Computed values

Within HSE06, Cu3Se2 (R32) is found to have a unit cell volume (hexagonal axes) of 256.9 Å³ and a number of formula units Z of 3.
Pb2Nb2O3(SeO3)4 (C2/c) was studied in HSE06, where its unit-cell volume (92 atoms) equals 1468 Å³.
GeSb2O6 (P-31m) was studied in r²SCAN, where its unit-cell volume equals 118.0 Å³ and its number of atoms in the cell equals 9.
Ag3GeBr2F6 (C2/m) was studied in r²SCAN, where its volume of the conventional unit cell equals 402.7 Å³ and its number of atoms in the cell equals 24.
Within HSE06+D3, tantalum(V) fluoride (P4/n) is found to have a unit-cell volume of 174.2 Å³ and a number of atoms in the cell of 12.
Within PBEsol, Co3Cu2Al2 (R3m) is found to have a unit cell volume (hexagonal axes, Z = 3) of 250.4 Å³.
Pd6PtCu (Fm-3m) was studied in r²SCAN, where its conventional cell volume equals 466.6 Å³ and its number of formula units Z equals 4.
Within HSE06, ordered Ta1.5Nb0.5VC3 (P4mm) is found to have a volume of the conventional unit cell of 124.4 Å³ and a number of atoms in the cell of 12.